Calculated properties

According to r2SCAN+U, FeSO3 [R-3] (at 600 K) has a grain-interior phonon thermal conductivity parallel to a at 100 nm grain size of 1.3 W m⁻¹ K⁻¹, a single-grain lattice thermal conductivity κ_l (b axis, 100 nm grain) of 1.3 W m⁻¹ K⁻¹ and a single-grain lattice thermal conductivity κ_l (c axis, 100 nm grain) of 1.4 W m⁻¹ K⁻¹.

According to r2SCAN+rVV10, a film of Zr(0001) on AlInN2(010) [wurtzite (10-10)] has a closest atomic contact across the interface of 2.03 Å and a potential step due to the interface dipole of 0.09 eV.

At the r2SCAN+rVV10 level, platinum(IV) sulfide (PtS2) [P63mc, no. 186] shows a second-order elastic constant C11 of 189 GPa, a second-order elastic constant C12 of 64.8 GPa, a second-order elastic constant C13 of 22.0 GPa, a second-order elastic constant C33 of 33.1 GPa and a second-order elastic constant C44 of 14.9 GPa.

According to BEEF-vdW, ZrRuSi [Pnma] has a N(E) within ~0.4 eV of E_F of 0.569 states/eV per atom.

At the r²SCAN level, Ca4BiAsO [I4mm] shows a mean atomic volume of 25 A^3/atom.

At the HSE level, WLuO4 [P-1, no. 2] shows a theoretical minimum direct band gap of 2.04 eV, a crystal density of 9.43 g/cm3 and an E_compound − E_competing phases of 111 meV atom⁻¹.

At the HSE06 with spin–orbit coupling level, the In0.6875Al0.3125Sb–In0.8125Al0.1875Sb heterointerface on a (001) InSb substrate shows a CBO (In0.8125Al0.1875Sb relative to In0.6875Al0.3125Sb) of -0.123 eV, a VBO (In0.6875Al0.3125Sb relative to In0.8125Al0.1875Sb) of -0.0164 eV, a theoretical bandgap of In0.6875Al0.3125Sb of 0.448 eV and a theoretical bandgap of In0.8125Al0.1875Sb of 0.309 eV.

According to r2SCAN+rVV10, the (110) facet of sinoite (disilicon dinitride oxide) has a surface energy of 2.2 J m⁻².

According to r2SCAN+rVV10, GeS [Imm2] has a mean Bader basin volume V_Bader of Ge of 21.3 Å^3 and a mean Bader basin volume V_Bader of S of 26.5 Å^3.

At the r²SCAN level, the (10-10) GaRhZr surface [P-62m, no. 189] (outermost layer half a plane of Ga, subsurface GaRhZr) shows a work function φ of 4.3 eV.

According to r2SCAN+rVV10, Ga2YTlI6 [R3, no. 146] has a number of 6s electrons per thallium atom in filled states of 2.0, a normalized first moment of the occupied Tl 6s projected density of states about the VBM of -4.92 eV, a number of 6p electrons per thallium atom in filled states of 0.9, a number of 4d electrons per yttrium atom in filled states of 1.8, a number of 4s electrons per gallium atom in filled states of 1.9 and a normalized first moment of the occupied Ga 4s projected density of states about the VBM of -3.82 eV.

According to r²SCAN, LaGaTiO5 [C2/c] has a formation energy from the elements of -3.1 eV/atom.

According to r²SCAN, Ga6Ba5 [P63/mcm, no. 193] has a number of 5p electrons per barium atom in filled states of 5.9, a mean energy of the filled barium 5p states measured from the Fermi level of -14.42 eV, a number of 4s electrons per gallium atom in filled states of 1.4, a mean energy of the filled gallium 4s states measured from the Fermi level of -5.70 eV, a number of 4p electrons per gallium atom in filled states of 2.5 and a mean energy of the filled gallium 4p states measured from the Fermi level of -2.51 eV.

According to SevenNet-l3i5 (machine-learned potential), AgW4 [I4/m, no. 87] has a formation energy from the elements of 0.4 eV/atom.

At the GGA-PBEsol level, Co6TiTa [Pmm2, no. 25] (biaxially strained by -1% in the (001) plane) shows a unit-cell parameter a of 4.016 Å, a unit cell dimension b of 4.982 Å, a cell length c of 4.557 Å, a crystal density of 10.61 g/cm3, an average distance from each atom to its closest neighbor of 2.443 Å and a minimum distance from Ti to its nearest neighbors of 2.486 Å.

According to r²SCAN, CsK2SbO4 [I-4, no. 82] (remark: without LO-TO splitting) has a top zone-centre optical mode of 715 cm-1.